DFT results

BaO6Ta2 (P-31m), vacant barium site (Va_Ba), at the defect's most favorable μ limit by r2SCAN with HSE06 band edges => energy of formation for net charge +1 with the electron chemical potential at the VBM 3.73 eV, energy of formation for net charge 0 with the electron chemical potential at the VBM 5.09 eV, energy of formation for net charge -1 with the electron chemical potential at the VBM 5.70 eV, energy of formation for net charge -2 with the electron chemical potential at the VBM 6.99 eV
inverse spinel Ga2MgO4 (Imma), gallium interstitial (Ga_i), at the defect's most favorable μ limit by r2SCAN with HSE06 band edges (remark: further charges may be stable) => energy of formation for net charge +3 with the electron chemical potential at the VBM -5.37 eV, energy of formation for net charge +1 with the electron chemical potential at the VBM 1.83 eV
BaBi2O4 (C2/m), vacant oxygen site (Va_O), 4i site at (0.34, 0, 0.58), under the growth conditions most favorable for the defect by r2SCAN+rVV10 with HSE06 band edges => energy of formation for net charge +2 with the electron chemical potential at the VBM -3.45 eV, energy of formation for net charge +1 with the electron chemical potential at the VBM -0.95 eV
BeSe2Zn (I-42d), vacant selenium site (Va_Se), at the defect's most favorable μ limit by r2SCAN with HSE06 band edges (remark: further charges may be stable) => energy of formation for net charge +2 with the electron chemical potential at the VBM -0.45 eV, energy of formation for net charge +1 with the electron chemical potential at the VBM 1.21 eV, energy of formation for net charge 0 with the electron chemical potential at the VBM 2.16 eV, energy of formation for net charge -1 with the electron chemical potential at the VBM 5.21 eV, energy of formation for net charge -2 with the electron chemical potential at the VBM 8.09 eV, energy of formation for net charge -3 with the electron chemical potential at the VBM 11.94 eV
YZnAsO (P4/nmm), interstitial H, in the growth that favours it most by r2SCAN with HSE06 band edges => energy of formation for net charge +1 with the electron chemical potential at the VBM 1.54 eV, energy of formation for net charge 0 with the electron chemical potential at the VBM 2.63 eV, energy of formation for net charge -1 with the electron chemical potential at the VBM 2.69 eV
GeS7Sb4 (P21/m), antimony interstitial (Sb_i), at the defect's most favorable μ limit by r2SCAN+rVV10 with HSE06 band edges (remark: further charges may be stable) => energy of formation for net charge -3 with the electron chemical potential at the VBM 6.20 eV
Y2Mo4O15 (P21/c), N on O's site, site 4e at 0.26 0.64 0.38, in the growth that favours it most by r2SCAN with HSE06 band edges (remark: further charges may be stable) => energy of formation for net charge +2 with the electron chemical potential at the VBM 0.12 eV, energy of formation for net charge +1 with the electron chemical potential at the VBM 2.27 eV, energy of formation for net charge 0 with the electron chemical potential at the VBM 4.28 eV, energy of formation for net charge -1 with the electron chemical potential at the VBM 6.76 eV
anti-CdCl2-type Cs2O, lithium in an interstitial position (Li_i), at the defect's most favorable μ limit by r2SCAN+rVV10 with HSE06 band edges => energy of formation for net charge +1 with the electron chemical potential at the VBM -0.99 eV, energy of formation for net charge 0 with the electron chemical potential at the VBM 1.23 eV
AsMg2P3Si2 (C2), vacant silicon site (Va_Si), at the defect's most favorable μ limit by r2SCAN with HSE06 band edges (remark: further charges may be stable) => energy of formation for net charge +2 with the electron chemical potential at the VBM 1.13 eV, energy of formation for net charge +1 with the electron chemical potential at the VBM 1.81 eV, energy of formation for net charge 0 with the electron chemical potential at the VBM 2.63 eV, energy of formation for net charge -1 with the electron chemical potential at the VBM 4.56 eV, energy of formation for net charge -2 with the electron chemical potential at the VBM 6.38 eV, energy of formation for net charge -3 with the electron chemical potential at the VBM 8.71 eV
inverse spinel O4SnZn2 (Imma), fluorine dopant on an oxygen site (F_O), 8h position, fractional coordinates 0, 0.02, 0.23, optimal growth conditions for forming this defect by r2SCAN with HSE06 band edges => energy of formation for net charge +1 with the electron chemical potential at the VBM -2.22 eV, energy of formation for net charge 0 with the electron chemical potential at the VBM 0.57 eV
BeGeN2 (I-42d), C on N's site, in equilibrium with the phases into which the crystal would decompose by r2SCAN with HSE06 band edges => energy of formation for net charge +3 with the electron chemical potential at the VBM 3.40 eV, energy of formation for net charge +2 with the electron chemical potential at the VBM 3.64 eV, energy of formation for net charge +1 with the electron chemical potential at the VBM 2.74 eV, energy of formation for net charge 0 with the electron chemical potential at the VBM 3.29 eV, energy of formation for net charge -1 with the electron chemical potential at the VBM 4.91 eV
pyrochlore La2Hf2O7 (Fd-3m), O vacancy, site 48f at 0.42 0.12 0.12, in the growth that favours it most by r2SCAN with HSE06 band edges (remark: further charges may be stable) => energy of formation for net charge +2 with the electron chemical potential at the VBM -7.17 eV, energy of formation for net charge +1 with the electron chemical potential at the VBM -3.48 eV, energy of formation for net charge 0 with the electron chemical potential at the VBM 0.93 eV
GeHg2O4 (Fddd), vacant germanium site (Va_Ge), chemical potentials set by the host's decomposition products by r2SCAN+rVV10 with HSE06 band edges (remark: further charges may be stable) => energy of formation for net charge +3 with the electron chemical potential at the VBM 1.79 eV, energy of formation for net charge +2 with the electron chemical potential at the VBM 2.62 eV, energy of formation for net charge +1 with the electron chemical potential at the VBM 3.42 eV, energy of formation for net charge 0 with the electron chemical potential at the VBM 4.75 eV, energy of formation for net charge -1 with the electron chemical potential at the VBM 6.71 eV, energy of formation for net charge -2 with the electron chemical potential at the VBM 8.85 eV
BaSe3 (P-421m), Cl on Se's site, site 4e at 0.19 0.69 0.48, in the growth that favours it most by r2SCAN+rVV10 with HSE06 band edges => energy of formation for net charge +1 with the electron chemical potential at the VBM 0.39 eV, energy of formation for net charge 0 with the electron chemical potential at the VBM 1.06 eV, energy of formation for net charge -1 with the electron chemical potential at the VBM 2.12 eV
YAG (Al5O12Y3) (Ia-3d), zirconium dopant on an aluminum site (Zr_Al), Wyckoff 16a (0, 0, 0), at the chemical potential limit that most favors the defect by r2SCAN with HSE06 band edges (remark: further charges may be stable) => energy of formation for net charge +1 with the electron chemical potential at the VBM -3.94 eV, energy of formation for net charge 0 with the electron chemical potential at the VBM 1.37 eV, energy of formation for net charge -1 with the electron chemical potential at the VBM 7.82 eV
monoclinic LaO4Ta, vacant oxygen site (Va_O), crystallographic site 4e at (0.16, -0.01, 0.14), synthesis conditions most favoring the defect by r2SCAN with HSE06 band edges (remark: further charges may be stable) => energy of formation for net charge +2 with the electron chemical potential at the VBM -6.49 eV, energy of formation for net charge +1 with the electron chemical potential at the VBM -2.52 eV, energy of formation for net charge 0 with the electron chemical potential at the VBM 1.78 eV
chalcopyrite CdSb2Si, silicon on the antimony site (Si_Sb), at the defect's most favorable μ limit by r2SCAN+rVV10 with HSE06 band edges => energy of formation for net charge 0 with the electron chemical potential at the VBM 0.94 eV, energy of formation for net charge -1 with the electron chemical potential at the VBM 0.95 eV
K4Na2O15Si6 (C2/c), magnesium dopant on a sodium site (Mg_Na), at the defect's most favorable μ limit by r2SCAN with HSE06 band edges (remark: further charges may be stable) => energy of formation for net charge +1 with the electron chemical potential at the VBM -4.01 eV, energy of formation for net charge 0 with the electron chemical potential at the VBM 1.77 eV
O2Pr2Te (I4/mmm), tellurium interstitial (Te_i), at the defect's most favorable μ limit by r2SCAN with HSE06 band edges (remark: further charges may be stable) => energy of formation for net charge 0 with the electron chemical potential at the VBM 1.98 eV
BeS5Zn4 (I-4m2), zinc on the beryllium site (Zn_Be), at the defect's most favorable μ limit by r2SCAN with HSE06 band edges (remark: Its formation energy is below zero at every Fermi level, so either the crystal takes up this defect in bulk, or a competing phase that would limit it isn't listed) => energy of formation for net charge 0 with the electron chemical potential at the VBM -0.23 eV
KS5Ta (P21/c), bromine dopant on a sulfur site (Br_S), crystallographic site 4e at (0.45, 0.08, 0.05), synthesis conditions most favoring the defect by r2SCAN with HSE06 band edges => energy of formation for net charge +1 with the electron chemical potential at the VBM 0.09 eV, energy of formation for net charge 0 with the electron chemical potential at the VBM 1.38 eV, energy of formation for net charge -1 with the electron chemical potential at the VBM 2.90 eV
Al2Ca4O11Si2 (C2), vacant oxygen site (Va_O), Wyckoff 4c, x = 0.22, y = 0.23, z = 0.99, in the chemical potential limit that most favors the defect by r2SCAN with HSE06 band edges (remark: further charges may be stable) => energy of formation for net charge +2 with the electron chemical potential at the VBM -5.63 eV, energy of formation for net charge +1 with the electron chemical potential at the VBM -1.97 eV, energy of formation for net charge 0 with the electron chemical potential at the VBM 2.29 eV
stannite Ag2CdS4Sn, indium dopant on a cadmium site (In_Cd), at the defect's most favorable μ limit by r2SCAN+rVV10 with HSE06 band edges => energy of formation for net charge +1 with the electron chemical potential at the VBM -0.34 eV, energy of formation for net charge 0 with the electron chemical potential at the VBM 0.95 eV
CaAgSbTe3 (P21/m), La on Ca's site, in the growth that favours it most by r2SCAN+rVV10 with HSE06 band edges (remark: further charges may be stable) => energy of formation for net charge +1 with the electron chemical potential at the VBM -0.45 eV, energy of formation for net charge -1 with the electron chemical potential at the VBM 1.92 eV
LiNbO3-type ZnGeO3 (R3c), Cr on Zn's site, in the growth that favours it most by r2SCAN with HSE06 band edges (remark: further charges may be stable) => energy of formation for net charge +4 with the electron chemical potential at the VBM -4.54 eV, energy of formation for net charge +3 with the electron chemical potential at the VBM -4.35 eV, energy of formation for net charge +2 with the electron chemical potential at the VBM -3.88 eV, energy of formation for net charge +1 with the electron chemical potential at the VBM -2.81 eV
LaSb3Te6 (P21/m), magnesium dopant on a lanthanum site (Mg_La), at the defect's most favorable μ limit by r2SCAN+rVV10 with HSE06 band edges => energy of formation for net charge +1 with the electron chemical potential at the VBM 1.17 eV, energy of formation for net charge 0 with the electron chemical potential at the VBM 0.94 eV, energy of formation for net charge -1 with the electron chemical potential at the VBM 0.94 eV
BaH2O10V2Zn3 (R-3m), vacant oxygen site (Va_O), 18h position, fractional coordinates 0.16, 0.84, 0.56, optimal growth conditions for forming this defect by r2SCAN with HSE06 band edges (remark: further charges may be stable; By its imaginary polar vibration the perfect crystal would distort at 0 K, and these numbers are for the undistorted form) => energy of formation for net charge +2 with the electron chemical potential at the VBM -3.24 eV, energy of formation for net charge +1 with the electron chemical potential at the VBM -0.17 eV
W3Se4S2 (P-6m2), S on W's site, site 2h at 1/3 2/3 0.32, in the growth that favours it most by r2SCAN+rVV10 with HSE06 band edges (remark: further charges may be stable; The perfect crystal gains by a distortion that a defect or a carrier set off in another calculation, so it is probably unstable at 0 K, and these numbers are for the undistorted form) => energy of formation for net charge +1 with the electron chemical potential at the VBM 3.50 eV, energy of formation for net charge 0 with the electron chemical potential at the VBM 3.70 eV, energy of formation for net charge -1 with the electron chemical potential at the VBM 4.70 eV, energy of formation for net charge -2 with the electron chemical potential at the VBM 5.91 eV
CaGeO3 perovskite (Pnma), thulium dopant on a calcium site (Tm_Ca), at the defect's most favorable μ limit by r2SCAN with HSE06 band edges => energy of formation for net charge +1 with the electron chemical potential at the VBM -2.65 eV, energy of formation for net charge 0 with the electron chemical potential at the VBM 1.21 eV
OSZn2 (I-42d), aluminum dopant on a zinc site (Al_Zn), at the defect's most favorable μ limit by r2SCAN with HSE06 band edges => energy of formation for net charge +1 with the electron chemical potential at the VBM -0.22 eV, energy of formation for net charge 0 with the electron chemical potential at the VBM 2.31 eV
CdMg4S5 (I-4m2), lithium dopant on a magnesium site (Li_Mg), crystallographic site 4e at (0, 0, 0.4), synthesis conditions most favoring the defect by r2SCAN with HSE06 band edges => energy of formation for net charge +1 with the electron chemical potential at the VBM 0.97 eV, energy of formation for net charge 0 with the electron chemical potential at the VBM 1.10 eV, energy of formation for net charge -1 with the electron chemical potential at the VBM 2.14 eV
AsSbSnZn (Cc), vacant zinc site (Va_Zn), at the defect's most favorable μ limit by r2SCAN+rVV10 with HSE06 band edges (remark: further charges may be stable) => energy of formation for net charge +2 with the electron chemical potential at the VBM 2.54 eV, energy of formation for net charge +1 with the electron chemical potential at the VBM 2.00 eV, energy of formation for net charge 0 with the electron chemical potential at the VBM 1.63 eV, energy of formation for net charge -2 with the electron chemical potential at the VBM 1.79 eV